Simulation summary

Bi3InS6 [P21/m] was studied in r2SCAN+rVV10, where its electron effective mass equals 0.51 m_e. BiCa4Br5 [C2/m] was studied in r2SCAN+rVV10, where its calculated band gap equals 1.4 eV. Within DFT-r2SCAN, OsScYO6 [P-31c] is found to have a magnetisation of 0.20 T and a spin polarisation at Fermi level of 100 %. Co3MgO6 [C2] was studied in r2SCAN + SOC, where its magnetic anisotropy constant equals 0.40 MJ/m³ and its magnetic anisotropy energy equals 0.24 meV per magnetic atom. Within DFT-r2SCAN, AlPd9Ti2 [P4/mmm] is found to have a mean Bader basin volume (Ti) of 9.5 Å³, a mean Bader basin volume (Pd) of 16.6 Å³ and a mean Bader basin volume (Al) of 7.8 Å³. SnLa2CaO6 [R-3] was studied in DFT-r2SCAN, where its electron Frohlich coupling equals 2.85, its electron polaron binding equals 163 meV, its electron polaron mass equals 1.4 m_e, its hole Frohlich coupling equals 4.03, its hole polaron binding equals 232 meV and its hole polaron mass equals 3.8 m_e. Within DFT-HSE06, Lu7CsS11 [Cmce] is found to have a calculated least direct gap of 2.98 eV. In2BrCl [Amm2] was studied in r2SCAN+rVV10, where its exfoliation energy equals 22.2 meV/Å², its exfoliation energy equals 109 meV/atom, its layer step in vacuum level equals 0.09 eV and its layer thickness between outermost nuclei equals 3.59 Å. Within DFT-r2SCAN, BaCu2Ga2Al [Cmcm] is found to have a field gradient Vzz (Ba) of -11.2 ×10²¹ V/m², a field gradient's asymmetry (Ba) of 0.08, a quadrupole coupling size (Ba) of 63.9 MHz, a highest NQR line (Ba) of 32.0 MHz, a field gradient Vzz (Cu) of -1.66 ×10²¹ V/m² and a field gradient's asymmetry (Cu) of 0.64. Within r2SCAN+rVV10, SnZn4O5 [Pca2_1] is found to have a calculated band gap of 0.5 eV. Within r2SCAN+rVV10, CuGaSnS4 [P4122] is found to have a volume of 19 Å³/atom. Ga9Mn3Y [C2/m] was studied in DFT-HSE06, where its magnetic moment equals 0.7 μB/atom. CdAg2SiTe3S [Cm] was studied in r2SCAN and r2SCAN+rVV10, where its refractive indices for light polarised (at θ = 72° from z and φ = 180° from x) equals 2.800, its refractive indices for light polarised (along b) equals 2.945 and its refractive indices for light polarised (at θ = 18° from z and φ = 0° from x) equals 2.950. NbMg14Y [Amm2] was studied in DFT-r2SCAN, where its states at the Fermi level equals 0.45 per eV per atom. Holes in MgHg3Se4 [P-43m] was studied in HSE06 + SOC, where its Seebeck coefficient at 300 K (doping 1e+18 per cm³) equals 510 μV/K, its Seebeck coefficient at 300 K (doping 1e+19 per cm³) equals 314 μV/K, its Seebeck coefficient at 300 K (doping 1e+20 per cm³) equals 137 μV/K and its Seebeck coefficient at 300 K (doping 1e+21 per cm³) equals 47 μV/K. Within DFT-r2SCAN, Cu4Li [I4/m] is found to have a density of 7.50 g/cm³, an energy above competing phases of 17 meV/atom, a cohesive energy of 3.44 eV/atom and a states at Fermi level of 0.27 per eV per atom.